Crystal; Space group; Functional; Remark; Result
Na8Li(CN2)3(N3)3; P4/mmm, no. 123; r²SCAN; -; total moment μ_tot 0.00 μB per formula unit
chromium zirconium tantalum carbide (CrZrTaC3); Imm2, no. 44; HSEsol; another spin order may be lower; M_tot per f.u. 2.73 μ_B
Fe3Pt2Ni5 intermetallic; P2/m, no. 10; r²SCAN; another spin order may be lower; magnetic moment 13.23 μB/formula unit
cesium scandium antimonide (Cs6ScSb3); P2_1/m, no. 11; r2SCAN+rVV10; -; total spin moment 0.00 μB/formula unit
LiCu2SbS4; I-42m, no. 121; HSE; -; magnetic moment 0.00 μB per formula unit
rubidium potassium gallium oxide (RbKGa2O4); I-4, no. 82; HSE; -; total magnetic moment 0.00 μB/formula unit
MnNiBe intermetallic; P6_3/mmc, no. 194; r²SCAN; -; magnetic moment 0.00 μB/formula unit
titanium chromium nitride (Ti4CrN4); I4/m, no. 87; mBEEF; another spin order may be lower; magnetic moment 1.30 μB/formula unit